First-principles data

## monoclinic Na<sub>3</sub>B<sub>5</sub>O<sub>8</sub>S (space group P2<sub>1</sub>/c), hydrogen interstitial (H<sub>i</sub>)
the study of a defect in DD-RSH-CAM (with r²SCAN's lattice and size correction) results
DD-RSH-CAM donor ionization energy: 3.48 eV
defect acceptor level above the VBM (DD-RSH-CAM): 3.55 eV
min(E<sub>T</sub> − E<sub>V</sub>, E<sub>C</sub> − E<sub>T</sub>) for the deepest defect level in DD-RSH-CAM: 3.48 eV
formation energy of interstitial H⁺ with the Fermi level at the valence band maximum (DD-RSH-CAM, H<sub>2</sub> gas reference): -1.89 eV

## Ga3AlN4 (space group Cmc21), C on N's site
the study of a defect in DD-RSH-CAM (with r²SCAN+rVV10's lattice and size correction) results
DD-RSH-CAM donor ionization energy: 3.51 eV
defect acceptor level above the VBM (DD-RSH-CAM): 1.52 eV
min(E<sub>T</sub> − E<sub>V</sub>, E<sub>C</sub> − E<sub>T</sub>) for the deepest defect level in DD-RSH-CAM: 1.52 eV